crystal; space group; case; method; remark; result
P15H; P-1; -; r2SCAN+rVV10 shifted to the HSE06 gap; -; "refractive index at 589 nm in a direction 37° from the a axis 3.05; n at 589 nm along the indicatrix axis 29° from the crystallographic c axis 3.17; n (λ = 589 nm, E at 46° to b) 3.48"
SrCaZn2F8; I-4; -; DFT (r2SCAN); signs depend on the cell's orientation; "electronic contribution to the electro-optic coefficient r63 0.00 pm/V; electronic contribution to the electro-optic coefficient r41 0.00 pm/V; electronic contribution to the electro-optic coefficient r51 0.02 pm/V; electronic contribution to the electro-optic coefficient r13 0.02 pm/V"
beta-Ta2H; C222; (001) facet; DFT (r2SCAN); -; WF 4.38 eV
Li5Mn5O12; C2/m; -; r2SCAN+U; -; E(VB) − E(VB−1) in the spin channel of the valence-band maximum 0.06 eV
BaMgSn; P4/nmm; -; DFT (r2SCAN); -; "σ_abs/V for a small spherical nanoparticle in water at λ = 400–700 nm 12 μm²/μm³; σ_abs/V for a small spherical nanoparticle in water at λ = 700–1350 nm 1.9 μm²/μm³"
CsRb3Ni2O4; Amm2; -; hybrid DFT (HSE06); -; maximum site-projected spin moment 1.463 μ_B
BiMg2ScO6; R3; -; DFT (r2SCAN); -; "NLO coefficient d_powder 7.49 pm/V; maximum SHG coefficient d for parallel pump and harmonic polarizations 10.6 pm/V; Miller coefficient 0.196 pm/V"
GdTaO4; P2/c; +1.5% shear strain between [010] and [100]; hybrid DFT (HSE06); -; "maximum site-projected spin moment 6.939 μ_B; E_strain 0.645 meV atom⁻¹; shear stress τ 1.088 GPa"